Computed values

Formula & Space group & System & Functional & Result \\
\hline
YPt5Sb & P4/mmm & - & r2SCAN & states at the Fermi level per eV per atom of its element (Y 4d) 0.064; states at the Fermi level per eV per atom of its element (Pt 5d) 0.10; states at the Fermi level per eV per atom of its element (Sb 5s) 0.022; states at the Fermi level per eV per atom of its element (Sb 5p) 0.24 \\
Y₂H₂ClI₃ & P3m1, No. 156 & - & PET-OMat-S+D3(BJ) (machine-learned potential) & lowest optical phonon at the zone centre (negative if imaginary) 18.44 cm⁻¹ \\
rock-salt ZrN & Fm3̄m, No. 225 & - & r2SCAN & least plasma energy over polarisations 8.89 eV; ratio of the second-greatest to the greatest of the three principal plasma energies 1; share of sunlight that a flat surface absorbs 10 %; transmittance of daylight through a film 10 nm thick 68 %; plasmonic quality −ε1/ε2 at 633 nm 10.46; reflectance at 633 nm 95 % \\
LaLu₁₄AgBi₁₆O₄₈ & P1, No. 1 & spin polarization neglected & r²SCANh & calculated band gap 1.80 eV \\